DFT results

crystal & space group & theory & remark & result \\
\hline
KPb2Cl5 & P21/c & HSE & it relaxed far from the starting structure & conventional cell volume 918.7 Å³; number of atoms in the cell 32 \\
CaAl2As2 & R-3m & r2SCAN+rVV10 & - & unit cell volume (hexagonal axes) 345.9 Å³; number of formula units Z 3; volume per atom 23.06 Å³ \\
orthorhombic La3RuSb & No. 62 & r2SCAN+rVV10 & - & unit-cell volume 599.0 Å³; number of atoms in the cell 20 \\
Ruddlesden-Popper Sr2HfO4 & I4/mmm & vdW-DF3-opt2 & - & unit cell volume 212.9 Å³; number of formula units Z 2; volume per atom 15.21 Å³ \\
hexagonal SrNi2Al3 & No. 191 & r2SCAN+rVV10 & - & volume of the unit cell 101.9 Å³; number of atoms in the cell 6 \\
trigonal In3SeF7 & No. 156 & rev-vdW-DF2 & - & volume of the conventional unit cell (11 atoms) 229.0 Å³ \\
LiAlSi2N4 & I-4 & PET-OMAD-S+D3(BJ) (machine-learned potential) & - & unit cell volume 151.5 Å³; number of formula units Z 2 \\
Co2PtAl3 & Cmmm & r²SCAN & - & unit cell volume 148.5 Å³; number of formula units Z 2 \\
orthorhombic ThCoAl2 & No. 63 & r²SCAN & - & volume of the unit cell (Z = 4) 295.7 Å³ \\
monoclinic NiSi2Sb & No. 12 & r2SCAN+rVV10 & - & cell volume (Z = 40) 2829 Å³; volume per atom 17.68 Å³ \\
rhombohedral MgSnO3 & No. 161 & HSE & - & unit cell volume (hexagonal axes, 30 atoms) 332.1 Å³ \\
ScRhNiHg & F-43m & GGA-PBEsol & - & unit-cell volume (Z = 4) 247.7 Å³ \\
orthorhombic Pb3SiSe & No. 74 & GGA-PBEsol & - & volume of the unit cell 592.3 Å³; number of atoms in the cell 20 \\
hexagonal Mg2Sc & No. 194 & r²SCAN & - & volume of the unit cell (6 atoms) 142.1 Å³ \\
hexagonal Zr2VC & No. 194 & GGA-PBEsol & - & cell volume 127.5 Å³; number of atoms in the cell 8 \\
monoclinic ordered Sc3AsSe0.5S0.5 & No. 6 & PET-MAD-S 1.6 (machine-learned potential) & - & volume of the unit cell (10 atoms) 210.8 Å³; volume per atom 21.08 Å³ \\